monoclinic Ag3AsO4 (C2/c) by HSE06 + SOC -> undoped carriers of each sign (900 K) 4.8e+16 per cm³
Ba2VO4 (P21/c) by r2SCAN+U (remark: without LO-TO splitting) -> highest zone-center phonon 764 cm⁻¹
PdAs2 (C2/c) by r2SCAN -> rms displacement along one axis at 0 K (Pd) 0.037 Å, rms displacement along one axis at 0 K (As) 0.038 Å
triclinic Rb5Np2F12 (P-1) by r2SCAN+U -> mean Bader charge (Rb) 0.91 e, mean Bader charge (Np) 2.61 e, mean Bader charge (F) -0.81 e
CaGa2Al2As4 (P-3m1), temperature: 300 by Boltzmann equation in PET-MAD, on a structure that the potential relaxed and DFT didn't -> share of the lattice thermal conductivity that is tunnelling between modes at 300 K by the Boltzmann equation in a learned potential 1.02 %, share of the heat-carrying phonons' scattering that is by four-phonon collisions at 300 K by the Boltzmann equation in a learned potential 6.9 %, free path beyond which half of the heat is carried at 300 K by the Boltzmann equation in a learned potential 59.3 nm, lattice thermal conductivity along a at 300 K by the Boltzmann equation in a learned potential 15.30 W/(m K), lattice thermal conductivity along b at 300 K by the Boltzmann equation in a learned potential 15.30 W/(m K), lattice thermal conductivity along c at 300 K by the Boltzmann equation in a learned potential 7.96 W/(m K)
orthorhombic Sc8BiSbTe6 (Fmm2), uniaxial [010] strain of -2% by r2SCAN -> volume 26.0 Å³ per atom
tetragonal CaTa2Rh3 (P4/mmm) by r2SCAN -> plasma frequency 3.60 eV, rms Fermi velocity 3.24 ×10⁵ m/s, resistivity times mean free path 13.4 ×10⁻¹⁶ Ω m², lowest plasma frequency 1.66 eV, highest plasma frequency 4.25 eV, resistivity times mean free path along best axis 9.75 ×10⁻¹⁶ Ω m²
orthorhombic Sr3LaV2O8 (Amm2) by r2SCAN+U -> magnetic moment 0.00 μB per atom
monoclinic HoNbO4 (C2/c), CB electrons by r2SCAN + SOC -> Seebeck coefficient at 600 K (doping 1e+18 per cm³) -765 μV/K, Seebeck coefficient at 600 K (doping 1e+19 per cm³) -567 μV/K, Seebeck coefficient at 600 K (doping 1e+20 per cm³) -370 μV/K, Seebeck coefficient at 600 K (doping 1e+21 per cm³) -185 μV/K
triclinic C26H16N8O2 (P-1) by r2SCAN+rVV10 -> electron mass (at 16° from [1−10]) 1.3 m_e, electron mass (at 12° from [10−1]) 3.5 m_e, electron mass (at 15° from [111]) 21 m_e
K2NiF4-type Ca2GeO4, substitutional nitrogen on the oxygen site, on the 4c site with fractional coordinates (0, 0.5, 0) by r2SCAN with HSE06 band edges (remark: further charges may be stable) -> unpaired electrons (charge +3) 2, unpaired electrons (charge +2) 1, unpaired electrons (charge 0) 1, unpaired electrons (charge -1) 0.00
cubic double perovskite Sr2AlNbO6, substitutional vanadium on the niobium site by r2SCAN with HSE06 band edges -> zero phonon line (hole capture at charge -1) 2.75 eV, relaxation energy (hole capture at charge -1) 0.88 eV, mean phonon energy (hole capture at charge -1) 77 meV, lower bound on the Huang Rhys factor (hole capture at charge -1) 11.4, classical barrier to nonradiative capture (hole capture at charge -1) 0.99 eV, emission peak if radiative (hole capture at charge -1) 1.87 eV
trigonal K2Li12Te7 (P-3) by r2SCAN -> energy above hull 23 meV/atom, cohesive energy 2.93 eV/atom, density 3.48 g/cm³, formation energy with spin-orbit coupling -1.187 eV/atom
hexagonal MoCr2AlC2 (P6_3/mmc) by AM05 -> density of states within about 0.4 eV of the Fermi level 0.771 states/eV per atom, spin polarisation near the Fermi level 4.24 %, largest spin moment on one atom 1.149 μB
wurtz-stannite AgCd2GaS4, substitutional manganese on the gallium site by r2SCAN with HSE06 band edges -> emission width at 300 K (electron capture at charge 0) 0.30 eV
orthorhombic CsCuSc2S4 (Cmcm) by r2SCAN -> formation energy -1.70 eV per atom